Calculated properties

## Mg2BeTe3 (No. 9)
MACE-MPA-0 (machine-learned potential) results
cell volume V: 724.1 Å³
number of formula units Z: 4